Q: What does r2SCAN+rVV10 give for Hf2TaSe6 (P-31m)?
A: The unit cell volume (9 atoms) is 215.5 Å³.

Task: estimate the r2SCAN+U result for iron(II) oxide (FeO) (Immm, orthorhombic).
Answer: volume of the conventional unit cell 40.84 Å³ and number of atoms in the cell 4

Q: What does GGA-PBEsol give for half-Heusler TbPtSb?
A: The volume of the unit cell is 279.9 Å³ and the number of formula units Z is 4.

Task: estimate the r2SCAN+U result for NiPtGeO5 (P-1).
Answer: conventional cell volume 165.8 Å³, number of atoms in the cell 16 and volume per atom 10.36 Å³

Task: estimate the revPBE result for NiAs-type magnesium telluride (P6_3/mmc, hexagonal).
Answer: volume of the conventional unit cell 109.3 Å³, number of atoms in the cell 4 and volume per atom 27.33 Å³

Task: estimate the PET-MAD-S 1.6 (machine-learned potential) result for gallium arsenide (GaAs).
Answer: unit cell volume 182.6 Å³, number of atoms in the cell 8 and volume per atom 22.82 Å³

Q: What does GGA-PBEsol give for CsNa2LaCl6 (R3, rhombohedral)?
A: The unit cell volume (hexagonal axes, Z = 3) is 908.7 Å³.

Task: estimate the r²SCAN result for TiSiC2 (P63mc).
Answer: unit cell volume (8 atoms) 93.94 Å³

Task: estimate the revTPSS result for CuSbTe (P3m1).
Answer: volume of the conventional unit cell 149.5 Å³, number of formula units Z 2 and volume per atom 24.91 Å³

Task: estimate the r²SCAN result for In2SeS2 (P-3m1, trigonal).
Answer: cell volume (10 atoms) 264.3 Å³

Q: What does r2SCAN+U give for CoAlW2O8 (P-1, triclinic)?
A: The unit cell volume is 251.5 Å³ and the number of formula units Z is 2.

Q: What does PET-OMat-S (machine-learned potential) give for CdHg2S2Se (Cmc2_1, orthorhombic)?
A: The volume of the unit cell is 670.7 Å³ and the number of atoms in the cell is 24.

Q: What does SevenNet-l3i5 (machine-learned potential) give for beta-quartz germanium dioxide?
A: The unit cell volume (9 atoms) is 151.0 Å³.

Task: estimate the rev-vdW-DF2 result for SnHfWS6 (P3m1, trigonal).
Answer: unit cell volume 187.3 Å³ and number of formula units Z 1

Task: estimate the r²SCAN result for Ca6HfO8 (Fm-3m, cubic).
Answer: volume of the unit cell (60 atoms) 865.2 Å³

Q: What does r2SCANh give for Sm4GaSbS9 (Aea2, orthorhombic)?
A: The unit-cell volume is 2758 Å³ and the number of formula units Z is 8.